Computed values

CuIr2Ba (No. 160), -1.2% biaxial strain in the (0001) plane by DFT (PBEsol) -> cell volume per atom 21.7 A^3/atom
GaLaBa2S5 (No. 2) by r2SCAN+rVV10 -> elastic stiffness constant C45 -1.2 GPa, elastic stiffness constant C46 -2.0 GPa, elastic stiffness constant C56 1.3 GPa
zinc-blende InP (No. 216), at 300 K by r2SCAN+rVV10 -> median phonon mean free path for heat conduction 750 nm, median velocity of the phonons responsible for heat conduction 2.5 km/s, median phonon lifetime (heat-carrying modes) 320 ps
PbSc3B (No. 221), electron transport by HSE06+SOC -> thermopower at 600 K for a doping level of 1e+18 cm⁻³ 33 uV/K, thermopower at 600 K for a doping level of 1e+19 cm⁻³ 32 uV/K, thermopower at 600 K for a doping level of 1e+20 cm⁻³ 22 uV/K, thermopower at 600 K for a doping level of 1e+21 cm⁻³ -41 uV/K
C18H19F2FeN6O3S2 (No. 9) by r2SCAN+rVV10 -> lowest zone-center optical phonon frequency (negative if imaginary) 37.70 cm⁻¹
SnCuGd3S7 (No. 173), at 600 K by r2SCAN meta-GGA -> intragranular κ_lat along the a axis (grain size 100 nm) 0.56 W/(m·K), κ_L along b in a single 100 nm grain 0.56 W/(m·K), κ_L ∥ c (within one 100 nm grain) 0.67 W/(m·K)
MgBr2 (P-3m1) by r2SCAN+rVV10 -> net spin moment 0.00 μB per atom
Sc3Ge2S (No. 71) by r2SCAN meta-GGA -> electron-phonon resistivity at 300 K 28.0 μΩ·cm
Pt2AuAl (P4/mmm) by r2SCAN meta-GGA -> ħω_p (intraband, unscreened) 7.12 eV, minimum principal-axis bare plasma energy ħω_p,min 6.61 eV, lowest bulk plasmon energy 16.90 eV, Q_LSP (−ε′/ε″) at 633 nm 0.59, solar absorptance at zero transmittance 32 %, luminous transmittance T_lum for a 10 nm thin film 30 %
Rb5I4Br (No. 139) by r2SCAN+rVV10 -> conduction-band effective mass parallel to the ab plane 0.36 m0, effective electron mass in the c direction 0.39 m0
CuAg5Zn2 (Amm2) by r2SCAN meta-GGA -> ε′(633 nm) -21, imaginary permittivity ε″ at 633 nm 5.1
Be3Pt4Co (No. 123) by r2SCAN meta-GGA -> shear modulus 104 GPa, E 270 GPa
Ba2Pd3AuIn4 (P-4m2) by r2SCAN meta-GGA -> calculated electronic band gap 0.00 eV
(1 0 0)-oriented Ca4LiB3N6 surface (No. 229), half a layer of Ca termination above N, from the bulk band edges by r2SCAN meta-GGA -> surface electron affinity (EA) -0.47 eV
TaLuN2O (No. 26) by r2SCAN meta-GGA -> lowest zone-center optical phonon frequency (negative if imaginary) 75.49 cm⁻¹
cubic Al(111) grown on trigonal SiO2(01-11) by r2SCAN+rVV10 -> minimum atom–atom distance between film and substrate 1.74 Å, potential step due to the interface dipole -1.12 eV
BAlAs2 (Pmm2) by r2SCAN meta-GGA -> lowest zone-center optical phonon frequency (negative if imaginary) 78.99 cm⁻¹
WNiYbNaO6 (No. 4) by r2SCAN+U -> nearest-neighbour W–O distance 1.82 Å, nearest-neighbour Ni–O distance 2.05 Å, nearest-neighbour Yb–O distance 2.20 Å, nearest-neighbour Na–O distance 2.28 Å
Mo2AlLiO8 (No. 2) by r2SCAN+SOC -> spin-orbit-induced spin splitting in the valence band 0.00 meV, VB spin-splitting coefficient α 0.00 eV Å, conduction band spin-splitting energy 0.00 meV, spin-splitting coefficient α_CB 0.00 eV Å
Sr5Zn2In (I4/mcm) by r2SCAN meta-GGA -> volume magnetization μ_0M 0.011 T, degree of spin polarisation at the Fermi energy 30 %
Sr3BaSbBr5 (No. 44) by r2SCAN meta-GGA -> electron band mass 0.43 m0
AgLaOS (No. 129), missing lanthanum atom by HSE06 hybrid DFT (remark: The perfect crystal gains by a distortion that a defect or a carrier set off in another calculation, so it is probably unstable at 0 K, and these numbers are for the undistorted form) -> (0/-1) CTL above the VBM 0.02 eV, (0/-1) CTL below the CBM 2.35 eV, (-1/-2) CTL above the VBM 0.08 eV, (-1/-2) CTL below the CBM 2.29 eV, (-2/-3) CTL above the VBM 0.19 eV, (-2/-3) CTL below the CBM 2.19 eV
BiSeCl (No. 62) by r2SCAN+rVV10 -> calculated electronic band gap 1.94 eV
TiTe2/1L arsenene contact by r2SCAN+rVV10 -> work per unit area to rigidly separate the interface 0.238 J/m2, out-of-plane spacing between the 2D layer and the electrode 3.60 Å, contact work function 5.029 eV, vacuum level change (sheet-covered minus bare surface) -0.149 eV
Al12IrMg16 (No. 160) by r2SCAN meta-GGA -> ρλ figure of merit along the worst transport axis 25.5 ×10⁻¹⁶ Ω m²
HfS2 (No. 11) by r2SCAN shifted to the HSE06 gap -> calculated blueshift of the absorption onset from the bandgap 0.48 eV, direct-transition absorption onset at α = 10 × 10⁴ cm⁻¹ 2.74 eV, absorption coefficient at 589 nm from direct transitions 0.00 per μm, maximum theoretical PV efficiency for a 0.5-micrometer-thick absorber (direct absorption only) 11.5 %
K2Mn3H4P4O12 (No. 166) by r2SCAN+U -> valence-band hole effective mass within the ab plane 18 m0
SnHgSe (No. 156), p-type transport by HSE06+SOC -> thermopower at room temperature for a doping level of 1e+18 cm⁻³ -16 uV/K, thermopower at room temperature for a doping level of 1e+19 cm⁻³ -16 uV/K, thermopower at room temperature for a doping level of 1e+20 cm⁻³ -8 uV/K, thermopower at room temperature for a doping level of 1e+21 cm⁻³ 24 uV/K
Ga5AgLa6 (No. 71) by r2SCAN meta-GGA -> cell volume per atom 27.1 A^3/atom
bixbyite In2O3 (No. 206), molybdenum substitutional on indium neighboring a gallium substitutional on indium by HSE06 hybrid DFT -> pair binding energy (Fermi level at the host's own trapped hole's level, > 0 is attractive) 0.08 eV, pair binding energy (Fermi energy at mid-gap, > 0 is attractive) 0.21 eV, pair binding energy (Fermi energy at the conduction band edge, > 0 is attractive) 0.01 eV, pair binding energy (neutral pair from neutral constituents, > 0 is attractive) 0.01 eV
Al4Sr3O9 (No. 2) by r2SCAN+SOC -> r2SCAN gap with SOC 4.53 eV
Rb4FrBr5 (No. 71) by r2SCAN+rVV10 -> formation energy -1.96 eV atom⁻¹